CdGeI4 in C2/m by r2SCAN+rVV10 → unit cell volume (Z = 2) 428.6 Å³, volume per atom 35.72 Å³
Al2C6Cl10N2Se4 in P-1 by r2SCAN+D3(BJ) → unit-cell volume 557.0 Å³, number of atoms in the cell 24
VRuAs in Pnma by r²SCAN → volume of the conventional unit cell (Z = 4) 175.2 Å³
Li2Sc2Se3Te in C2 by LDA → unit-cell volume 421.2 Å³, number of formula units Z 2
InBi in Fm-3m by r2SCAN+rVV10 → volume of the conventional unit cell (8 atoms) 241.3 Å³
AgAlLaPb2 in I-4m2 by LAK → unit cell volume (Z = 2) 285.7 Å³
LaCoRh in Imma by r²SCAN (remark: not the ground state) → unit cell volume 215.9 Å³, number of atoms in the cell 12
fcc nickel by GGA-PBEsol → unit cell volume 41.47 Å³, number of atoms in the cell 4, volume per atom 10.37 Å³
In4SnTe4 in Pa-3 by HSE → unit cell volume (72 atoms) 2528 Å³
N4Nb2TaZr in P-6m2 by r²SCAN → volume of the conventional unit cell 87.62 Å³, number of atoms in the cell 8, volume per atom 10.95 Å³
Y2ZrO5 in P-1 by r²SCAN → volume of the conventional unit cell (32 atoms) 434.6 Å³
In7NP6 in R3m by PBE0 → unit cell volume (hexagonal axes, Z = 3) 1011 Å³
Na2SrPbBr6 in R3 by HSE → unit cell volume (hexagonal axes) 1028 Å³, number of formula units Z 3
lithium hydrogen sulfide in Ama2 by PBE0 → cell volume V 188.9 Å³, number of atoms in the cell 12
Cs3I3O7 in P1 by r2SCAN+rVV10 → unit cell volume 293.2 Å³, number of formula units Z 1
Fe3Ni12Pd in P4/mmm by GGA-PBEsol → volume of the conventional unit cell 173.4 Å³, number of formula units Z 1
GaInSe2 in I222 by GGA-PBE → unit cell volume 425.0 Å³, number of formula units Z 4, volume per atom 26.56 Å³
Cl3FeOZn in P21 by r2SCAN+U+rVV10 → unit cell volume 276.8 Å³, number of formula units Z 2
Ag2In2MgSr in C2/m by SOGGA → volume of the unit cell (12 atoms) 286.4 Å³, volume per atom 23.87 Å³
Cd3SeSn2Te4 in R3m by PET-OMat-S (machine-learned potential) → unit cell volume (hexagonal axes, 30 atoms) 877.5 Å³
InKO2 in R-3m by SCAN+rVV10 → unit-cell volume (hexagonal axes) 172.0 Å³, number of atoms in the cell 12
CsCl-type RuSc by r²SCAN → unit-cell volume 32.76 Å³, number of formula units Z 1
BaAg2SnS4 in I222 by GGA-PBEsol → volume of the unit cell 387.5 Å³, number of formula units Z 2
chromium diarsenide in P-6m2 by r²SCAN → volume of the unit cell (Z = 1) 51.43 Å³